Simulation summary

| Formula | Space group | Case | Method | Result |
|---|---|---|---|---|
| orthorhombic Rb2CuTaS4 | Fddd | holes | r2SCAN + spin-orbit coupling | absolute Seebeck coefficient S(T = 600 K) at doping level N = 1e+18 cm⁻³ 785 uV/K; absolute Seebeck coefficient S(T = 600 K) at doping level N = 1e+19 cm⁻³ 586 uV/K; absolute Seebeck coefficient S(T = 600 K) at doping level N = 1e+20 cm⁻³ 388 uV/K; absolute Seebeck coefficient S(T = 600 K) at doping level N = 1e+21 cm⁻³ 191 uV/K |
| K2ZrGe2O7 | C2/c | - | r2SCAN | max. polar LO freq. 901 cm⁻¹ |